DFT results

[r²SCANh, of the electrons alone, at long wavelengths] TlSmTe2 [R-3m]: birefringence = 0.044, refractive index = 2.890
[r²SCANh, of the electrons alone, at long wavelengths] LaScNb6O12 [P-31m]: birefringence = 1.101, refractive index = 2.903
[r²SCAN, of the electrons alone, at long wavelengths] defect chalcopyrite CdGa2S4 [I-4]: birefringence = 0.005, refractive index = 2.316 [experiment: refractive index 2.3 (single crystal, at 500 nm, in the basal plane)]
[r²SCAN, of the electrons alone, at long wavelengths] CaScO(BO3) [Pnma]: birefringence = 0.020, refractive index = 1.831
[r²SCANh, of the electrons alone, at long wavelengths] monoclinic GeTe2O6 [P2_1/c]: birefringence = 0.091, refractive index = 1.871
[HSE06, of the electrons alone, at long wavelengths] monoclinic MoCu2O5 [C2/m]: birefringence = 0.166, refractive index = 1.967
[HSE06, of the electrons alone, at long wavelengths] tetragonal TeO2 [I4_1md]: birefringence = 0.340, refractive index = 1.970 [experiment: TeO2 (phase not stated): refractive index 2.35 (visible); TeO2 (tellurite, Pbca): size of the birefringence 0.35 (single crystal, at 671 nm)]
[HSE06, of the electrons alone, at long wavelengths] orthorhombic NbTaO5 [Pnma]: birefringence = 0.032, refractive index = 1.930
[HSE06, on the structure from r²SCAN+rVV10, of the electrons alone, at long wavelengths] α-MnS [Fm-3m]: birefringence = 0.000, refractive index = 2.663 [experiment: refractive index 2.7 (at 589 nm, 6-coordinate polymorph)]
[r²SCAN, of the electrons alone, at long wavelengths] orthorhombic AlCd2NaTe4 [Pmn2_1]: birefringence = 0.017, refractive index = 2.479